Ta2PdAuAl2 (C2/m, #12)
functional: r2SCAN+rVV10
unit cell volume: 188.5 Å³
number of atoms in the cell: 12

Li3WO4 (P-1, #2)
functional: r2SCAN+U
cell volume V (16 atoms): 144.0 Å³

YbNiBiF (P4/nmm, #129)
functional: r²SCAN
volume of the unit cell (Z = 2): 149.0 Å³

IrPd3Ge4 (Pm)
functional: SevenNet-l3i5 (machine-learned potential)
volume of the conventional unit cell: 132.2 Å³
number of formula units Z: 1
volume per atom: 16.52 Å³

Cu4Ga3BTe8 (C2, #5)
functional: r2SCAN+rVV10
cell volume V (Z = 2): 817.3 Å³

UZr3N4 (P2/c, #13)
functional: r²SCAN
conventional cell volume: 202.7 Å³
number of atoms in the cell: 16

BeZn3Te4 (Pm, #6)
functional: GGA-PBEsol
unit-cell volume: 210.9 Å³
number of formula units Z: 1

Ba2Pt2SnSbGe4 (Amm2, #38)
functional: HSE03+SOC
cell volume V: 468.5 Å³
number of atoms in the cell: 20

NaLiBe2Sb2 (P-3m1, #164)
functional: PET-OMat-S (machine-learned potential)
unit cell volume (6 atoms): 120.2 Å³

WAu5 (P-62m, #189)
functional: PET-OMAD-S (machine-learned potential)
unit-cell volume: 99.24 Å³
number of formula units Z: 1

KC4N3 (R-3c)
functional: r²SCAN
unit-cell volume (hexagonal axes, 48 atoms): 796.3 Å³
volume per atom: 16.59 Å³

VNiSi (F-43m)
functional: r²SCAN
cell volume V: 161.7 Å³
number of atoms in the cell: 12

TiMoPtAl3 (Amm2, #38)
functional: DFT-LDA
cell volume (12 atoms): 174.9 Å³

AuSeH (P-1, #2)
functional: rev-vdW-DF2
unit cell volume: 131.9 Å³
number of atoms in the cell: 6

GdOBr (R-3m, #166)
functional: r2SCAN+rVV10
unit cell volume (hexagonal axes): 386.1 Å³
number of formula units Z: 6

Tm4Pd3Ge (Pmm2, #25)
functional: r²SCAN
volume of the unit cell (Z = 1): 171.4 Å³

InAlAsSb (Pm, #6)
functional: PET-OMAD-S+D3(BJ) (machine-learned potential)
cell volume: 220.4 Å³
number of formula units Z: 2
volume per atom: 27.56 Å³

KLiMn2F6 (R3)
functional: r2SCAN+U
conventional cell volume (hexagonal axes, 30 atoms): 398.1 Å³

Be3Te5 (P42/nnm, #134)
functional: r2SCAN+rVV10
unit cell volume: 855.7 Å³
number of formula units Z: 4

ScCuZn2 (Cmcm)
functional: r²SCAN
cell volume: 248.6 Å³
number of atoms in the cell: 16

Ra2NF (R-3m)
functional: r2SCAN+rVV10
cell volume V (hexagonal axes, 12 atoms): 297.8 Å³

Cd4Hg3S6Se (R3m, #160)
functional: GGA-PBEsol
unit cell volume (hexagonal axes, Z = 3): 1074 Å³

Ti2RhSi2 (P4/mbm, #127)
functional: optB88-vdW
cell volume V: 147.4 Å³
number of atoms in the cell: 10

FrCsTeCl6 (F-43m, #216)
functional: LC-ωPBE
cell volume (36 atoms): 1219 Å³